Simulation summary

zinc-blende Si0.5Sn0.5 | optB88-vdW | unit cell volume (8 atoms): 226.8 Å³
cubic Sc6Nb21C26 (Fm-3m, No. 225) | DFT (LDA) | unit cell volume: 2368 Å³ | number of atoms in the cell: 212 | volume per atom: 11.17 Å³
Hf3Co8Cu (R3m) | DFT (r2SCAN) | unit cell volume (hexagonal axes, Z = 3): 472.7 Å³ | volume per atom: 13.13 Å³
trigonal InBNP (P3m1, No. 156) | AM05 | unit cell volume (Z = 1): 54.56 Å³ | volume per atom: 13.64 Å³
rhombohedral KPb2SbTe4 (R-3m, No. 166) | r2SCAN+rVV10 | unit cell volume (hexagonal axes): 839.0 Å³ | number of atoms in the cell: 24
trigonal RbC3 (P-3m1, No. 164) | DFT (r2SCAN) | unit cell volume (8 atoms): 161.7 Å³
hexagonal CaAgP (P63/mmc, No. 194) | SCAN+rVV10 | unit cell volume (Z = 2): 123.3 Å³
LiNbO3-type ZnTiO3 | r2SCAN+rVV10 | unit cell volume (hexagonal axes): 305.1 Å³ | number of atoms in the cell: 30